Simulation summary

Hg1 Sb3 Zn2 in P2_1/c
functional: derived from AMSET without the carriers' screening of phonons (r2SCAN's bands fitted to HSE06's, with spin-orbit coupling), and from the phonons' Boltzmann equation (r2SCAN)
peak figure of merit with holes at 600 K for the lattice scaled from 300 K: 2.95

Cd1 Te2 in Pa-3, temperature: 300
functional: derived from AMSET without the carriers' screening of phonons (r2SCAN's bands fitted to HSE06's, with spin-orbit coupling), and from the phonons' Boltzmann equation (r2SCAN+rVV10)
peak figure of merit with holes at 600 K for the lattice scaled from 300 K: 1.47

In5 Rb1 Te8 in I-4m2, temperature: 600, bands: hse06, carriers: holes, doping: 19
functional: derived from AMSET without the carriers' screening of phonons (r2SCAN's bands fitted to HSE06's, with spin-orbit coupling), and from the phonons' Boltzmann equation (r2SCAN+rVV10)
peak figure of merit with holes at 600 K for the lattice scaled from 300 K: 0.56

Ag2 In2 S5 Zn1 in Cm
functional: derived from AMSET without the carriers' screening of phonons (r2SCAN's bands fitted to HSE06's, with spin-orbit coupling), and from the phonons' Boltzmann equation (r2SCAN)
peak figure of merit with holes at 600 K for the lattice scaled from 300 K: 0.34